First-principles data

At the the study of a defect (r2SCAN, against HSE06's band edges) level, a B interstitial defect in BeZnGe$_2$As$_4$ [No. 121] shows an E$_{form}$ (mid-gap Fermi level, growth conditions favoring the defect) of 3.69 eV and an interstitial formation energy at mid-gap (elemental reference) of 3.51 eV.